Calculations on wurtzite-derived Zn3MoN4 with HSE yield a calculated least direct gap of 3.57 eV. Calculations on EuCu4As2 (R-3m, no. 166) with r2SCAN+U yield a mean spins with what they induce (Eu) of 7.08 μB. Calculations on MoCu2 (P6/mmm, no. 191) with GGA-PBEsol yield an energy of formation of 0.24 eV/atom. With HSE06+D3(BJ), we obtain for NbV3O10 (Pm, no. 6) (remark: doubtful: the cell and its end members may not have kept one structure) an energy of mixing from V2O5 and Nb2O5 in the Pmmn structure of 20.31 meV/atom. With r²SCAN, we obtain for Ti4CNS2 (P-3m1) an interband ε2 (3 eV) of 9.5 and an interband ε2 (5 eV) of 10. With N12, we obtain for Al6N4PAs (P3m1) (on the lattice of Ga6N4PAs) a density of states within about 0.4 eV of the Fermi level of 0.123 states/eV per atom. Calculations on the (010) surface of Ba5SnS6 (C2/m) (6.6 Å film) with GGA-PBEsol yield a surface energy of 0.74 J/m2. With r2SCAN+U shifted to the HSE06 gap, we obtain for LiCr(PO4)F (P-1, no. 2) a refractive index at 589 nm (at 9° from c) of 1.68, a refractive index at 589 nm (at 27° from a) of 1.74 and a refractive index at 589 nm (perpendicular to the ac plane) of 1.76. With r2SCAN+rVV10, we obtain for La8GeSe4S3 (R-3m, no. 166) a shear modulus of 41.0 GPa, a Young's modulus of 104 GPa, a Poisson ratio of 0.27, a density of 6.04 g/cm³, a hydrostatic bulk modulus of 76.1 GPa and a universal anisotropy index of 1.9. Calculations on YbSnTeO6 (P312) with r²SCAN yield a quadrupole coupling size (O) of 6.08 MHz and a highest NQR line (O) of 1.63 MHz. With r²SCAN, we obtain for Sc2MgSiC (P4/mmm) a states at the Fermi level of 0.089 per eV per atom. With r²SCAN, we obtain for Ba4Sr6PdPt (Pmmm, no. 47) (1 + 1 superlattice) a density of 3.737 g/cm³, a mean distance to the nearest neighbour of 3.489 Å, a lattice constant a of 4.503 Å, a lattice constant b of 6.020 Å, a lattice constant c of 22.56 Å and a mean distance from Pd to its 6 nearest neighbours of 3.039 Å.